DFT results

TiNbMo2O6 [R3] / HSE06 (remark: another spin order may be lower) / magnetic moment: 3.0 μB/formula unit
LaRhZn2 [Pnma, No. 62] / r2SCAN / net moment per formula unit: 0.00 μB
La4Ni3O10 [Cmce, No. 64] / revPBE+D3 (remark: in its own antiferromagnetic order) / net moment: 0.00 μB/formula unit
Fe2Si2Sr [I4/mmm, No. 139] / r2SCAN / total moment μ_tot: 0.00 μB per formula unit
B6ErHoOs [Pbam, No. 55] / LDA (remark: 4f moments left out) / total moment μ_tot: 0.00 μB per formula unit
CoNiPd14 [Amm2, No. 38] / r2SCAN / magnetic moment: 8.25 μB/formula unit
Al3Co3CuW [P4mm, No. 99] / r2SCAN (remark: another spin order may be lower) / total spin moment per formula unit: 4.48 μB
In2O5Te [P-1, No. 2] / r2SCAN+rVV10 / net magnetic moment: 0.00 μB/formula unit
CoPd [P-6m2, No. 187] / r2SCAN+rVV10 / magnetic moment: 2.26 μB per formula unit
zircon-type O4PSc / r2SCAN+rVV10 / magnetic moment: 0.00 μB/formula unit
Al3Co2 [I4/mmm, No. 139] / WC (remark: other calculations of this phase find no net moment) / total moment μ_tot: 0.96 μB per formula unit
AgKPuS2Se [P21/m, No. 11] / r2SCAN+rVV10 / total moment μ_tot: 4.05 μB per formula unit